Simulation summary

Formula	Symmetry	Case	Functional	Anisotropic Eliashberg T$_c$ (r2SCAN, with any spin-orbit correction) [K]
CoCuSi4	R-3m	spin-orbit: if heavy	anisotropic Eliashberg theory in r2SCAN	0.7
Cu$_4$ZrSi$_2$	#136	-	anisotropic Eliashberg theory in r2SCAN	0.0
Al$_3$Ca$_2$	#166	spin-orbit: if heavy	anisotropic Eliashberg theory in r2SCAN	0.0
AlMg	#123	-	anisotropic Eliashberg theory in r2SCAN	0.6